First-principles data

formula & symmetry & system & theory & result & experiment \\
\hline
orthorhombic IrNiO$_{4}$ & #65 & - & PBEsol+DMFT at 600 K & relative DMFT spectral weight of the magnetic ions at the poorer gap edge (taken as 0 for no gap or a gap set by a wide band) 0.00 %; electronic heat capacity coefficient by DMFT 33.0 mJ/(mol K²) & - \\
WCr & Imma & (001) surface, 17.0 Å film & PBEsol+DMFT & γ 4.164 mJ/(mol K²) & - \\
hexagonal Al$_{2}$HfPd$_{4}$Ti & #187 & - & r2SCAN & energy above the hull (EAH) 36 meV/atom; cohesive energy 5.10 eV per atom; density of states at the Fermi level 0.67 per eV per atom; unrenormalized Sommerfeld coefficient γ$_{0}$ 12.56 mJ/(mol K²); D$_{calc}$ 8.99 g/cc; formation energy with SOC -0.769 eV per atom & - \\
tetragonal B$_{2}$Ru$_{5}$SnY$_{2}$ & #127 & - & r2SCAN & energy above the hull (EAH) 4 meV/atom; cohesive energy 6.03 eV per atom; density of states at the Fermi level 0.76 per eV per atom; unrenormalized Sommerfeld coefficient γ$_{0}$ 17.8 mJ/(mol K²); D$_{calc}$ 9.33 g/cc; formation energy with SOC -0.491 eV per atom & - \\
Al3CoNi2 & P4/mmm & - & PBEsol+DMFT & γ 6.720 mJ/(mol K²) & - \\
Y2CuZn3Ga4 & P-4m2 & - & r2SCAN & energy above the hull (EAH) 31 meV/atom; cohesive energy 3.28 eV per atom; density of states at the Fermi level 0.32 per eV per atom; unrenormalized Sommerfeld coefficient γ$_{0}$ 7.5 mJ/(mol K²); D$_{calc}$ 6.74 g/cc & - \\
CuAu-I-type MnPt & - & - & r2SCAN & C$_{p}$(300 K) 48.4 J/(mol K); specific heat capacity at room temperature 0.194 J/(g K); electronic heat capacity 0.2 J/(mol K) & - \\
TaNb6Au & Amm2 & - & r2SCAN & energy above the hull (EAH) 8 meV/atom; cohesive energy 6.33 eV per atom; density of states at the Fermi level 0.79 per eV per atom; unrenormalized Sommerfeld coefficient γ$_{0}$ 14.88 mJ/(mol K²); D$_{calc}$ 10.85 g/cc; formation energy with SOC -0.093 eV per atom & - \\
tetragonal NiPRh & #129 & - & r2SCAN & 50 K vibrational entropy 5.1 J/(mol K); 100 K vibrational entropy 21.3 J/(mol K); 200 K vibrational entropy 54.3 J/(mol K); 298 K vibrational entropy 79.2 J/(mol K); 600 K vibrational entropy 128.4 J/(mol K); 1000 K vibrational entropy 165.9 J/(mol K) & - \\
tetragonal AlN$_{2}$Ti & #123 & - & r2SCAN & energy above the hull (EAH) 267 meV/atom; cohesive energy 5.98 eV per atom; density of states at the Fermi level 0.25 per eV per atom; unrenormalized Sommerfeld coefficient γ$_{0}$ 2.36 mJ/(mol K²); D$_{calc}$ 4.74 g/cc & - \\
orthorhombic CuPdRhZr & #47 & - & r2SCAN & energy above the hull (EAH) 3 meV/atom; cohesive energy 5.44 eV per atom; density of states at the Fermi level 0.18 per eV per atom; unrenormalized Sommerfeld coefficient γ$_{0}$ 1.72 mJ/(mol K²); D$_{calc}$ 10.04 g/cc & - \\
tetragonal NiPt$_{14}$V & #123 & - & r2SCAN & energy above the hull (EAH) 19 meV/atom; cohesive energy 5.73 eV per atom; density of states at the Fermi level 1.23 per eV per atom; unrenormalized Sommerfeld coefficient γ$_{0}$ 46.2 mJ/(mol K²); D$_{calc}$ 19.8 g/cc; formation energy with SOC -0.162 eV per atom & - \\
monoclinic PSb$_{3}$Sn$_{2}$Zn$_{2}$ & #5 & - & r2SCAN+rVV10 & Cv (T = 50 K) 76.0 J/(mol K); Cv (T = 100 K) 136.0 J/(mol K); Cv (T = 200 K) 177.6 J/(mol K); Cv (T = 298 K) 188.8 J/(mol K); Cv (T = 600 K) 196.8 J/(mol K); Cv (T = 1000 K) 198.4 J/(mol K) & - \\
monoclinic Co$_{7}$Sc$_{2}$ & #12 & - & r2SCAN & energy above the hull (EAH) 42 meV/atom; cohesive energy 4.71 eV per atom; density of states at the Fermi level 0.90 per eV per atom; unrenormalized Sommerfeld coefficient γ$_{0}$ 19.17 mJ/(mol K²); D$_{calc}$ 7.16 g/cc & - \\
SrSn2Cl6·5H2O & C2/c & - & r2SCAN+rVV10 & Cv (T = 50 K) 127 J/(mol K); Cv (T = 100 K) 245 J/(mol K); Cv (T = 200 K) 358 J/(mol K); Cv (T = 298 K) 408 J/(mol K); Cv (T = 600 K) 468 J/(mol K); Cv (T = 1000 K) 506 J/(mol K) & - \\
tetragonal CrTi$_{8}$ & #139 & - & PBEsol+DMFT & γ 53.964 mJ/(mol K²) & - \\
tetragonal As$_{3}$Ca$_{6}$O$_{2}$ & #139 & - & r2SCAN & energy above the hull (EAH) 81 meV/atom; cohesive energy 4.42 eV per atom; density of states at the Fermi level 0.43 per eV per atom; unrenormalized Sommerfeld coefficient γ$_{0}$ 11.0 mJ/(mol K²); D$_{calc}$ 3.35 g/cc & - \\
hexagonal Gd$_{2}$Ni$_{12}$P$_{7}$ & #174 & - & r2SCAN & energy above the hull (EAH) 0.0 meV/atom; cohesive energy 4.96 eV per atom; density of states at the Fermi level 0.47 per eV per atom; unrenormalized Sommerfeld coefficient γ$_{0}$ 23.3 mJ/(mol K²); D$_{calc}$ 7.95 g/cc & - \\
VMoFe2As4 & Pm & - & PBEsol+DMFT & γ 80.24 mJ/(mol K²) & - \\
Au5SbS4 & P-1 & - & PET-MAD, harmonic, at constant volume, on a structure that the potential relaxed and DFT didn't & constant-volume heat capacity C$_{V}$ at 298 K (MLIP, harmonic approximation) 231 J/(mol K) & - \\
Zr2Nb4Ga3C3 & C2/c & - & r2SCAN & energy above the hull (EAH) 0.0 meV/atom; cohesive energy 6.42 eV per atom; density of states at the Fermi level 0.31 per eV per atom; unrenormalized Sommerfeld coefficient γ$_{0}$ 8.8 mJ/(mol K²); D$_{calc}$ 7.32 g/cc & - \\
Sr2MgGa4Al3 & P-4m2 & - & r2SCAN & energy above the hull (EAH) 23 meV/atom; cohesive energy 3.16 eV per atom; density of states at the Fermi level 0.22 per eV per atom; unrenormalized Sommerfeld coefficient γ$_{0}$ 5.3 mJ/(mol K²); D$_{calc}$ 4.26 g/cc & - \\
MgHgTe2 & P-4m2 & - & r2SCAN+rVV10 & 50 K vibrational entropy 44.8 J/(mol K); 100 K vibrational entropy 88.4 J/(mol K); 200 K vibrational entropy 146.8 J/(mol K); 298 K vibrational entropy 184.0 J/(mol K); 600 K vibrational entropy 252.4 J/(mol K); 1000 K vibrational entropy 303.2 J/(mol K) & - \\
monoclinic Br$_{2}$MoO & #12 & +3.6% biaxial strain in the (100) plane & PBEsol+DMFT & γ 6.416 mJ/(mol K²) & - \\
orthorhombic O$_{4}$SnV & #65 & - & r2SCAN+U & 50 K vibrational entropy 3.6 J/(mol K); 100 K vibrational entropy 18.6 J/(mol K); 200 K vibrational entropy 59.4 J/(mol K); 298 K vibrational entropy 98.4 J/(mol K); 600 K vibrational entropy 186.0 J/(mol K); 1000 K vibrational entropy 258.0 J/(mol K) & - \\
orthorhombic Al$_{2}$CoTi & #65 & - & PBEsol+DMFT & γ 11.144 mJ/(mol K²) & - \\
monoclinic ErS$_{2}$ & #14 & - & r2SCAN & 50 K vibrational entropy 9.3 J/(mol K); 100 K vibrational entropy 29.7 J/(mol K); 200 K vibrational entropy 66.0 J/(mol K); 298 K vibrational entropy 92.1 J/(mol K); 600 K vibrational entropy 141.9 J/(mol K); 1000 K vibrational entropy 179.7 J/(mol K) & - \\
AlAs & - & - & LDA & isotropically averaged linear thermal expansion coefficient (TEC) at room temperature 3.761 10⁻⁶/K; Grüneisen constant γ at room temperature 0.524; isobaric heat capacity at room temperature 44.04 J/(mol K); entropy (298.15 K) 54.68 J/(mol K) & linear thermal expansion coefficient = 5.2 10⁻⁶/K (sphalerite, 300 to 1100 K, mean, from lattice parameter data), Grüneisen parameter = 0.66 (high-temperature value, thermal expansion), heat capacity = 46 J/(mol K) (single crystal), standard entropy = 60.2 J/(mol K) (cubic, 298 K) \\
Ba2PtBi2 & C2/m & - & r2SCAN+rVV10 & energy above the hull (EAH) 52 meV/atom; cohesive energy 4.05 eV per atom; density of states at the Fermi level 0.41 per eV per atom; unrenormalized Sommerfeld coefficient γ$_{0}$ 4.85 mJ/(mol K²); D$_{calc}$ 8.75 g/cc; formation energy with SOC -0.894 eV per atom & - \\
orthorhombic NiPS & #29 & (0 1 0) slab, 11.0 Å film & PBEsol+DMFT & γ 3.924 mJ/(mol K²) & - \\
MgZr4O9 & C2/m & - & r2SCAN & 50 K vibrational entropy 8 J/(mol K); 100 K vibrational entropy 45 J/(mol K); 200 K vibrational entropy 144 J/(mol K); 298 K vibrational entropy 237 J/(mol K); 600 K vibrational entropy 444 J/(mol K); 1000 K vibrational entropy 613 J/(mol K) & - \\
Cu3SiSeS3 & Cm & - & r2SCAN & energy above the hull (EAH) 4 meV/atom; cohesive energy 3.96 eV per atom; density of states at the Fermi level 0.78 per eV per atom; unrenormalized Sommerfeld coefficient γ$_{0}$ 14.72 mJ/(mol K²); D$_{calc}$ 4.51 g/cc & - \\